Simulation summary

DD-RSH-CAM run on tristrontium tungstate (space group R-3), hydrogen at an interstitial site finished: (+/0) charge transition level above the VBM = 4.78 eV, donor ionization energy (+/0) = 1.58 eV, acceptor ionization energy (0/-) = 5.31 eV, (0/-) charge transition level below the CBM = 1.06 eV
DD-RSH-CAM run on Cu2Al2TeSe3 (space group C2), Si on Al's site finished: (+/0) charge transition level above the VBM = 1.94 eV, donor ionization energy (+/0) = 0.76 eV, acceptor ionization energy (0/-) = 2.03 eV, (0/-) charge transition level below the CBM = 0.67 eV
DD-RSH-CAM run on GeSiS4 (space group I-4), interstitial H finished: (+/-) charge transition level above the VBM = 2.86 eV, (+/-) charge transition level below the CBM = 1.47 eV
r2SCAN with HSE06 band edges run on CaSnO3 (space group R-3), interstitial O (remark: further charges may be stable) finished: (-/2-) charge transition level above the VBM = 3.33 eV, (-/2-) charge transition level below the CBM = 1.46 eV
PBE0 run on ferroelectric orthorhombic hafnium oxide, silicon-on-hafnium substitution next to a scandium-on-hafnium substitution (remark: the host may rearrange around Sc_Hf–Si_Hf(+1); the host may rearrange around Sc_Hf–Si_Hf(+2)) finished: (2+/+) charge transition level above the VBM = 0.88 eV
r2SCAN+rVV10 with HSE06 band edges run on Al2InSb3 (space group Cc), antimony-on-aluminum antisite defect, on the 4a site, fractional coordinates 0.0, 0.42, 1.0 finished: (2+/+) charge transition level above the VBM = 0.50 eV, (2+/+) charge transition level below the CBM = 1.12 eV, (+/0) charge transition level above the VBM = 0.90 eV, donor ionization energy (+/0) = 0.72 eV, acceptor ionization energy (0/-) = 1.41 eV, (0/-) charge transition level below the CBM = 0.21 eV
HSE06 hybrid DFT run on In7AlAs8 (space group F-43m), As vacancy, site 16e at 0.88 0.88 0.88 (remark: further charges may be stable) finished: (3+/+) charge transition level above the VBM = 0.03 eV, (3+/+) charge transition level below the CBM = 0.67 eV, (+/0) charge transition level above the VBM = 0.69 eV, donor ionization energy (+/0) = 0.00 eV
HSE06 hybrid DFT run on 4H-zinc sulfide (space group P6_3mc), phosphorus-on-sulfur substitution, on the 2a site, fractional coordinates 0, 0, 0.19 finished: (+/0) charge transition level above the VBM = 0.55 eV, donor ionization energy (+/0) = 2.85 eV, acceptor ionization energy (0/-) = 0.83 eV, (0/-) charge transition level below the CBM = 2.57 eV; vs measured: ZnS (phase not stated): defect level above the valence band 550 meV (for P, acceptor)
r2SCAN+rVV10 with HSE06 band edges run on ordered AgIn0.5Ga0.5TeSe (space group C2), vacant tellurium site (remark: further charges may be stable) finished: (2+/0) charge transition level above the VBM = 0.27 eV, (2+/0) charge transition level below the CBM = 0.88 eV
DD-RSH-CAM run on ULi4O5 (space group I4/m), hydrogen at an interstitial site finished: (+/0) charge transition level above the VBM = 2.95 eV, donor ionization energy (+/0) = 2.86 eV
HSE06 hybrid DFT run on C4H8Li2O8 (space group P-1), vacant oxygen site, Wyck. 2i, x/a = 0.47, y/b = 0.02, z/c = 0.72 finished: (2+/+) charge transition level above the VBM = 0.36 eV, (2+/+) charge transition level below the CBM = 6.09 eV, (+/0) charge transition level above the VBM = 0.76 eV, donor ionization energy (+/0) = 5.69 eV
HSE06 hybrid DFT run on orthorhombic lanthanum disulfide, hydrogen at an interstitial site finished: (+/0) charge transition level above the VBM = 1.29 eV, donor ionization energy (+/0) = 0.02 eV
HSE06 hybrid DFT run on zinc tantalate (space group P4_2/mnm), vacant tantalum site finished: (0/5-) charge transition level above the VBM = 1.64 eV, (0/5-) charge transition level below the CBM = 2.83 eV
r2SCAN+rVV10 with HSE06 band edges run on BaSb2Se4 (space group P2_1/c), antimony-on-selenium antisite defect, Wyckoff 4e, x = 0.4, y = 0.08, z = 0.4 (remark: further charges may be stable) finished: (2+/+) charge transition level above the VBM = 0.16 eV, (2+/+) charge transition level below the CBM = 1.49 eV, (+/-) charge transition level above the VBM = 0.57 eV, (+/-) charge transition level below the CBM = 1.08 eV
r2SCAN with HSE06 band edges run on Ba3Si2B6O16 (space group P-1), phosphorus-on-silicon substitution (remark: further charges may be stable) finished: (+/-) charge transition level above the VBM = 5.07 eV, (+/-) charge transition level below the CBM = 2.30 eV
r2SCAN with HSE06 band edges run on BaAgScS3 (space group Pnma), interstitial H finished: (+/-) charge transition level above the VBM = 1.39 eV, (+/-) charge transition level below the CBM = 0.49 eV